Computed values

At the hybrid DFT (HSE06) level, chalcopyrite CuBSe<sub>2</sub> shows a photon energy at which the absorption coefficient reaches 10 μm⁻¹ of 3.650 eV, a reflectivity at 589 nm of 23.07 %, a refractive index at 589 nm of 2.848, an imaginary part of the refractive index at 589 nm of 0.000, a refractive index at 193 nm of 2.103 and an imaginary part of the refractive index at 193 nm of 1.837.